First-principles data

formula, space group, functional, CO adsorption energy (HSE06) [eV]
BiScTe3(11-20) surface, R3m, the study of adsorption in HSE06 (starting from r2SCAN's structures), -0.63